Within GFN1-xTB (tight binding), cubic titanium(IV) sulfide [Fd-3m, No. 227] is found to have a volume of the unit cell (48 atoms) of 901.3 Å³.

Nb2V2B3 [C2/m] was studied in hybrid DFT (HSE06), where its unit cell volume (Z = 2) equals 169.0 Å³.

Within SevenNet-l3i5+D3(BJ) (machine-learned potential), monoclinic Cs2CdZnO3 [Pc, No. 7] is found to have a conventional cell volume (14 atoms) of 268.3 Å³ and a volume per atom of 19.17 Å³.

Within MACE-MPA-0 (machine-learned potential), monoclinic Sc5GaN6 [C2/m, No. 12] is found to have a volume of the unit cell of 269.3 Å³, a number of atoms in the cell of 24 and a volume per atom of 11.22 Å³.

Within HSEsol, CsCl-type PdIn is found to have a cell volume of 33.85 Å³, a number of atoms in the cell of 2 and a volume per atom of 16.92 Å³.

pyrochlore lanthanum hafnium oxide was studied in DFT (LDA), where its unit cell volume (88 atoms) equals 1199 Å³.

Within DFT (PBEsol), tetragonal LaRh2SiAs [I4mm, No. 107] is found to have a volume of the conventional unit cell of 174.7 Å³ and a number of formula units Z of 2.

Within r²SCAN+rVV10, tetragonal BaAgTeF [P4/nmm, No. 129] is found to have a volume of the conventional unit cell of 195.8 Å³, a number of atoms in the cell of 8 and a volume per atom of 24.47 Å³.